Simulation summary

Ca5MgW2O12 [R3] by r2SCAN => cell volume V (hexagonal axes) 753.0 Å³, number of formula units Z 3
Sn3Pb2Si3 [Amm2] by MACE-MPA-0 (machine-learned potential) => unit cell volume (16 atoms) 492.1 Å³